According to GGA-PBEsol, InGa3As3Sb [Amm2] has a volume of the conventional unit cell of 410.0 Å³ and a number of formula units Z of 2. According to PET-OMat-S (machine-learned potential), Nb3VN4 [P-6m2] has a cell volume V of 83.13 Å³, a number of formula units Z of 1 and a volume per atom of 10.39 Å³. At the rMS-RPBEl level, TaNi2Sn [Fm-3m] shows a conventional cell volume of 231.2 Å³ and a number of formula units Z of 4. At the r²SCAN level, Tb11Rh4Cd9 [Cmmm] shows a cell volume of 1142 Å³ and a number of formula units Z of 2. According to GGA-PBEsol, Cu3AlIn2O6 [C2/m] has a unit cell volume (Z = 2) of 295.4 Å³. According to SevenNet-l3i5+D3(BJ) (machine-learned potential), KNbSe3 [R3m] has a volume of the conventional unit cell (hexagonal axes, 15 atoms) of 407.6 Å³ and a volume per atom of 27.18 Å³. At the GGA-PBE level, NbAlN [P4/nmm] shows a cell volume (6 atoms) of 79.31 Å³. At the SevenNet-l3i5 (machine-learned potential) level, 2H-silver aluminate shows a cell volume (Z = 2) of 91.25 Å³. According to SevenNet-0 (machine-learned potential), Sn3HfO8 [Cmmm] has a cell volume of 303.5 Å³, a number of atoms in the cell of 24 and a volume per atom of 12.65 Å³. According to rSCAN, SrTlO6I [P312] has a unit cell volume of 137.3 Å³ and a number of atoms in the cell of 9. According to GGA-PBE, Au7In3Sn2Bi3 [P3m1] has a cell volume (Z = 1) of 379.0 Å³. According to r²SCAN, half-Heusler MgAuSn has a unit cell volume of 266.6 Å³ and a number of formula units Z of 4. At the r2SCAN+rVV10 level, La2In5Te2 [I4/mmm] shows a cell volume (18 atoms) of 536.4 Å³. According to r²SCAN, double perovskite Sr2ScOsO6 has a unit-cell volume of 255.2 Å³ and a number of atoms in the cell of 20. At the rev-vdW-DF2 level, AlB3N4 [C2/m] shows a unit cell volume of 321.4 Å³ and a number of formula units Z of 4. According to r2SCAN+rVV10, ThHf2N4 [Cmcm] has a unit cell volume of 369.3 Å³ and a number of atoms in the cell of 28.